With r²SCAN+rVV10, we obtain for RbNa5Te3 (Cmcm) an energy of formation of -1.10 eV/atom.

With r²SCAN+SOC, we obtain for Au7Sn (Fm-3m) an energy of formation of 0.02 eV/atom.